formula; space group; method; result
half-Heusler DyNiSb; -; LAK; "conventional cell volume (Z = 4) 262.8 Å³; volume per atom 21.90 Å³"
rhombohedral C₅Sb₄; R3c; rVV10; "unit cell volume (hexagonal axes, 54 atoms) 997.9 Å³; volume per atom 18.48 Å³"
beta-Zr; -; SCAN; volume of the unit cell (2 atoms) 45.39 Å³
Cs3NiF6; P-1; PBE+U; "unit-cell volume 214.7 Å³; number of atoms in the cell 10; volume per atom 21.47 Å³"
monoclinic In₃Se₂S₂; C2/m; DFT-PBEsol; unit cell volume (Z = 2) 326.8 Å³
tetragonal V₂MoAu; P4/nmm; DFT (r2SCAN); "unit cell volume 118.9 Å³; number of formula units Z 2"
rhombohedral Be₆HgH₁₂; R-3; r2SCAN+rVV10; "volume of the unit cell (hexagonal axes) 543.8 Å³; number of formula units Z 3"
MnP-type PtSi; -; DFT (r2SCAN); "conventional cell volume 120.6 Å³; number of formula units Z 4"
triclinic CmWO₃N; P-1; r2SCAN+rVV10; "unit-cell volume 156.8 Å³; number of atoms in the cell 12; volume per atom 13.07 Å³"
MgZr2O5; Cmcm; PET-MAD-S 1.6 (machine-learned potential); "unit cell volume (32 atoms) 430.7 Å³; volume per atom 13.46 Å³"
orthorhombic Sn₄SiGe₃O₁₆; Immm; r2SCAN+rVV10; "unit-cell volume 498.9 Å³; number of formula units Z 2; volume per atom 10.39 Å³"
ZrOS; R-3m; DFT (r2SCAN); "volume of the unit cell (hexagonal axes) 313.4 Å³; number of formula units Z 6"